Computed values

Formula & Space group & System & Theory & Remark & Result \\
\hline
SrRuP & P4/nmm & - & DFT (PBEsol) & - & elastic constant C33 36.34 GPa; elastic constant C44 17.38 GPa; Poisson's ratio (Hill average) 0.200; longitudinal speed of sound in a polycrystal 4.129 km/s; transverse speed of sound in a polycrystal 2.529 km/s; elastic Debye temperature 290.6 K \\
NaLiPbO3 & C2/m & - & DFT (r2SCAN) & - & electrons per atom (filled shells, Pb 6s) 0.9; band centre from the valence band top (filled shells, Pb 6s) -6.35 eV; electrons per atom (filled shells, Pb 6p) 0.9; band centre from the valence band top (filled shells, Pb 6p) -2.80 eV; electrons per atom (filled shells, O 2p) 5.0; band centre from the valence band top (filled shells, O 2p) -1.34 eV \\
KAgGaF6 & C2 & - & DFT (r2SCAN) & - & mean Bader basin volume (K) 20.6 Å³; mean Bader basin volume (Ag) 16.2 Å³; mean Bader basin volume (Ga) 6.5 Å³; mean Bader basin volume (F) 16.1 Å³ \\
Zn2Sn2As3N & C2 & electrons & HSE06+SOC & - & Seebeck coefficient at 600 K (doping 1e+18 per cm³) -195 μV/K; Seebeck coefficient at 600 K (doping 1e+19 per cm³) -92 μV/K \\
CdBeSSe & Pmn2$_{1}$ & biaxial ε$_{∥}$ = +0.8%, (001) plane & DFT (PBEsol) & - & lowest optical phonon at the zone centre (negative if imaginary) 46.01 cm⁻¹; mean electronic relative permittivity 6.324; long-wavelength refractive index (mean over directions) 2.515 \\
CuMnCl$_{3}$ & R-3 & (0001) surface plane & r2SCAN+U+rVV10 & - & surface ionization energy 5.85 eV \\
Y2Ag7 & Cmcm & - & DFT (r2SCAN) & - & unscreened plasma energy of free electrons 3.29 eV; least unscreened plasma energy over polarisations 2.79 eV; lowest plasmon 8.99 eV; plasmonic quality −ε1/ε2 at 633 nm 0.72; sunlight absorbed by an opaque piece 33 %; daylight through a 10 nm film 35 % \\
Si$_{4}$C$_{4}$O & P-3m1 & - & DFT (r2SCAN) & - & net moment 0.00 μB/atom \\
Cu$_{5}$NiGa$_{2}$S$_{8}$ & Imm2 & - & DFT (r2SCAN) & - & bulk modulus 72 GPa \\
MgBi2 & Cmcm & - & r2SCAN+rVV10 & - & field gradient Vzz (Mg) 0.60 ×10²¹ V/m²; field gradient's asymmetry (Mg) 0.04; quadrupole coupling size (Mg) 2.90 MHz; highest NQR line (Mg) 0.871 MHz; field gradient Vzz (Bi) 24.8 ×10²¹ V/m²; field gradient's asymmetry (Bi) 0.55 \\
RbNbO(AsO$_{4}$)Cl & P4/nmm & - & DFT (r2SCAN) & - & highest phonon frequency 1016 cm-1; highest longitudinal phonon frequency at gamma 1016 cm-1; mean phonon frequency 338 cm-1; Debye temperature of the mean phonon frequency 649 K; widest phonon gap 228 cm-1; zero point energy 62.9 meV/atom \\
molybdenum trioxide (MoO$_{3}$) & Pc & - & DFT (r2SCAN) & - & powder d 33.2 pm/V; largest d with pump and harmonic polarised alike 54.1 pm/V; Miller ratio 0.359 pm/V \\
CaBi$_{2}$(O$_{2}$)(PO$_{4}$)$_{2}$ & Fdd2 & - & r2SCAN shifted to the HSE06 gap & - & onset of direct absorption at 1 per μm 3.12 eV; computed onset above band gap 0.01 eV; onset of direct absorption at 10 per μm 3.61 eV; direct absorption at 589 nm 0.00 per μm; efficiency of an ideal solar cell 0.5 μm thick by direct absorption 3.3 % \\
delta-AuSn & P63/mmc & dilute Ti solute & DFT (r2SCAN) & it replaces Au & heat of solution at saturation 0.86 eV; change of volume -3.3 Å³ per solute atom \\
BaMgAg$_{2}$Au & Imm2 & - & DFT (r2SCAN) & - & states at the Fermi level per eV per atom of its element (Ba 5d) 0.84; states at the Fermi level per eV per atom of its element (Ag 4d) 0.037; states at the Fermi level per eV per atom of its element (Au 5d) 0.056 \\
Rb$_{2}$Sc$_{2}$Sb$_{2}$S & I4/mmm & - & r2SCAN+rVV10 & - & field gradient Vzz (Rb) -1.86 ×10²¹ V/m²; field gradient's asymmetry (Rb) 0.00; quadrupole coupling size (Rb) 6.02 MHz; highest NQR line (Rb) 3.01 MHz; field gradient Vzz (Sc) -3.70 ×10²¹ V/m²; field gradient's asymmetry (Sc) 0.89 \\